DFT results

Formula	Space group	Theory	Result
NbBTe	R-3m	SCAN+rVV10	volume of the unit cell (hexagonal axes, 18 atoms) 303.4 Å³
Sc21Zr6N26	R-3m	r2SCAN meta-GGA	volume of the unit cell (hexagonal axes) 1868 Å³; number of atoms in the cell 159
InGaF₄	Pnma	r²SCANh	volume of the unit cell (24 atoms) 345.1 Å³
Ti₂SiGe	C2/m	r2SCAN meta-GGA	volume of the unit cell 121.9 Å³; number of atoms in the cell 8
NaLiNi₂O₄	C2/m	DFT (PBE)	volume of the unit cell (16 atoms) 152.1 Å³; volume per atom 9.508 Å³
GaAl₂P₃	P3m1	DFT-LDA	volume of the unit cell (Z = 1) 120.5 Å³
PbIn₂SnO₆	R-3	HSE06 hybrid DFT	volume of the unit cell (hexagonal axes, Z = 3) 474.1 Å³
Na₂Ti₃O₇ (disodium trititanate)	P2₁/m	PBE0	volume of the unit cell 289.2 Å³; number of atoms in the cell 24
Hf₄Zr₃Al	P-6m2	SevenNet-0 (machine-learned potential)	volume of the unit cell (Z = 1) 175.8 Å³
Hf₃AlN	Cmcm	r2SCAN meta-GGA	volume of the unit cell 332.4 Å³; number of formula units Z 4
Sc₂S₂Te	P-3m1	PET-OMat-S (machine-learned potential)	volume of the unit cell 115.3 Å³; number of atoms in the cell 5
MgCdSe₂	P3m1	DFT (PBEsol)	volume of the unit cell 108.8 Å³; number of formula units Z 1